Ir2ZnAl (P4/mmm) by OFR2 => unit cell volume 53.56 Å³, number of formula units Z 1
zinc scandium oxide (ZnSc2O) (R-3m) by r²SCAN => unit cell volume (hexagonal axes) 182.7 Å³, number of formula units Z 3, volume per atom 15.22 Å³